Computed values

According to r2SCAN+rVV10 with HSE06 band edges, a Sb-on-Cd antisite defect in CdSiSb2 in No. 122 (remark: further charges may be stable) has an unpaired electron count at charge +2 of 1, an unpaired electron count at charge +1 of 0.00 and an unpaired electron count at charge -1 of 0.00.

According to r2SCAN with HSE06 band edges, Cu incorporated on the Mg sublattice in Rb4Mg3H10 in No. 64 (site 8f at 0 0.12 0.84) (remark: further charges may be stable) has an unpaired electron count at charge +3 of 0.00, an unpaired electron count at charge +1 of 0.00, an unpaired electron count at charge 0 of 1 and an unpaired electron count at charge -1 of 0.00.

According to r2SCAN with HSE06 band edges, interstitial H in alpha-cristobalite GeO2 has an unpaired electron count at charge +1 of 0.00, an unpaired electron count at charge 0 of 1 and an unpaired electron count at charge -1 of 0.00.

According to r2SCAN with HSE06 band edges, a Zn vacancy in BaZnP2O7 in No. 2 has an unpaired electron count at charge +2 of 0.00, an unpaired electron count at charge -1 of 1 and an unpaired electron count at charge -2 of 0.00.

According to r2SCAN with HSE06 band edges, Fe incorporated on the Bi sublattice in high-temperature monoclinic BiPO4 has an unpaired electron count at charge 0 of 5 and an unpaired electron count at charge -1 of 4.

According to r2SCAN with HSE06 band edges, a Nb vacancy in ilmenite-type LiNbO3 has an unpaired electron count at charge -3 of 0.00 and an unpaired electron count at charge -5 of 0.00.

According to r2SCAN+rVV10 with HSE06 band edges, In on Cd's site in MgCdTe2 in Pmc21 has an unpaired electron count at charge +1 of 0.00, an unpaired electron count at charge 0 of 1 and an unpaired electron count at charge -1 of 0.00.

According to r2SCAN with HSE06 band edges, interstitial Bi in tetragonal zircon BiVO4 (remark: further charges may be stable) has an unpaired electron count at charge +3 of 0.00, an unpaired electron count at charge +2 of 1 and an unpaired electron count at charge +1 of 0.00.